Within hybrid DFT (HSE06), Be on Ga's site next to Mg on Ga's site in wurtzite GaN (space group P63mc) (remark: the host may rearrange around Be_Ga–Mg_Ga(+1)) is found to have a metastable transition level above valence band (+1/0) of 0.45 eV and a metastable transition level below conduction band (+1/0) of 2.75 eV.

A Zn substitutional on In next to an In-site vacancy in zincblende InP (space group #216) was studied in DFT (r2SCAN) (remark: Zn_In–v_In can rearrange into a lower defect), where its metastable transition level above valence band (-1/-2) equals 0.67 eV and its metastable transition level above valence band (-2/-3) equals 0.69 eV.

Within hybrid DFT (HSE06), Ta on Hf's site next to a vacancy of O in HfZrO4 (space group Pc) (an ordered alloy) (remark: some electrons of Ta_Hf–v_O(-5) may be the host's own; Ta_Hf–v_O(-5) may not be converged) is found to have a metastable transition level above valence band (-4/-5) of 5.48 eV and a metastable transition level below conduction band (-4/-5) of 0.10 eV.

A Ge substitutional on Y next to an O-site vacancy in cubic Y2O3 (space group #206) was studied in hybrid DFT (HSE06), where its metastable transition level above valence band (0/-1) equals 4.30 eV and its metastable transition level below conduction band (0/-1) equals 1.35 eV.